| crystal | symmetry | system | method | remark | result |
|---|---|---|---|---|---|
| Ba2AsBr | R-3m | - | EV93 | doubtful | mh* (harmonic average over directions) 1.705 mₑ |
| Pb4SnSTe4 | I4mm | - | r²SCAN | - | mh* (harmonic average over directions) 0.210 mₑ |
| ordered Al0.5Ga0.5N | P3m1 | -1.2% uniaxial strain along [0001] | SCAN | - | mh* (harmonic average over directions) 2.457 mₑ; energy difference ΔE with respect to the unstrained lattice 1.911 meV atom⁻¹; stress along the uniaxial loading direction (positive for tension) -4.287 GPa |
| MgSnS2 | P4/nmm | - | LDA | - | mh* (harmonic average over directions) 0.575 mₑ |
| MgZn5S3Se3 | P3m1 | - | r²SCAN | - | mh* (harmonic average over directions) 0.405 mₑ |
| GaB3N3P | P3m1 | - | PBEsol | - | mh* (harmonic average over directions) 0.355 mₑ; isotropic shear modulus μ (Hill approximation) 163.8 GPa; aggregate Young's modulus Y (VRH) 398.8 GPa; elastic stiffness coefficient c11 431.6 GPa; elastic stiffness coefficient c12 136.5 GPa |
| C16H8F4I2N2O2 | P-1 | - | r²SCAN+D4 | - | mh* (harmonic average over directions) 1.648 mₑ |
| Pb2HgSTeSe | Cm | - | optPBE-vdW | - | mh* (harmonic average over directions) 0.373 mₑ |
| AsH4Br | P4/nmm | on the lattice of PH4Br | r²SCAN+D3(BJ) | doubtful | mh* (harmonic average over directions) 1.068 mₑ |
| C30H12O4 | P-1 | at 4 GPa | r²SCAN+D3(BJ) | - | mh* (harmonic average over directions) 1.165 mₑ |
| TlPF6 | R-3 | - | r²SCAN+SOC | - | mh* (harmonic average over directions) 2.869 mₑ |
| Cd3Zn3S5Se | P3m1 | - | LDA | - | mh* (harmonic average over directions) 0.303 mₑ |
| γ-Ni2SiO4 | - | -1% uniaxial strain along [111] | PBEsol | doubtful | mh* (harmonic average over directions) 1.457 mₑ |
| KAgH3 | I4/mmm | - | r²SCAN | - | mh* (harmonic average over directions) 0.206 mₑ; maximum zone-centre vibrational frequency of the computational cell 1465 1/cm |
| Rb2NaRhBr6 | P-3m1 | - | PBEsol | - | mh* (harmonic average over directions) 3.114 mₑ; isotropic shear modulus μ (Hill approximation) 5.44 GPa; aggregate Young's modulus Y (VRH) 13.63 GPa; elastic stiffness coefficient c11 23.31 GPa; elastic stiffness coefficient c12 7.10 GPa |
| Mg4WTe3O16 | C2 | -2% biaxial strain in the (001) plane | PBEsol | doubtful | mh* (harmonic average over directions) 5.948 mₑ |
| Si6H14O5 | C2 | at 3 GPa | rVV10 | doubtful | mh* (harmonic average over directions) 2.004 mₑ |
| AgNCO | Cm | - | rVV10 | - | mh* (harmonic average over directions) 1.731 mₑ |
| ZnSiSbAs | I2_12_12_1 | 1 + 1 superlattice | r²SCAN | - | mh* (harmonic average over directions) 0.160 mₑ |
| BaCrO4 | I4_1/a | -1.5% uniaxial strain along [100] | TM | doubtful | mh* (harmonic average over directions) 2.485 mₑ |
| Sc2MoN4 | Fddd | - | r²SCAN+SOC | - | mh* (harmonic average over directions) 0.913 mₑ |
| ordered Mg0.5Cd0.5GeO2 | Pmm2 | - | TASK | - | mh* (harmonic average over directions) 0.988 mₑ; optical transition energy (median) 4.962 eV |
| SrMg4SO4 | C2/m | - | mTASK | doubtful | mh* (harmonic average over directions) 0.652 mₑ |
| LaLuO3 | P2/c | 2 + 2 superlattice | r²SCAN | doubtful | mh* (harmonic average over directions) 2.196 mₑ |
| Ba3MgO4 | Cmmm | - | SOGGA | - | mh* (harmonic average over directions) 0.816 mₑ |
| ordered AlAs0.5Sb0.5 | R3m | - | LDA | - | mh* (harmonic average over directions) 0.194 mₑ |
| Sr2Bi2O7 | C2/m | - | WC | doubtful | mh* (harmonic average over directions) 2.593 mₑ |
| Zr4IrRh3As4 | P-43m | - | rSCAN | - | mh* (harmonic average over directions) 0.323 mₑ |
| NiC4N2H8O4 | C2/m | - | rVV10 | - | mh* (harmonic average over directions) 1.496 mₑ; maximum atom-resolved spin moment 1.591 μ_B |
| Pb5CdS6 | P-3m1 | - | GLLB-SC | - | mh* (harmonic average over directions) 0.258 mₑ |
| BaZrV2O8 | P-3m1 | - | PBEsol+U | doubtful | mh* (harmonic average over directions) 2.099 mₑ |
| FrRbKH3 | C2/m | - | MGGAC | - | mh* (harmonic average over directions) 1.002 mₑ |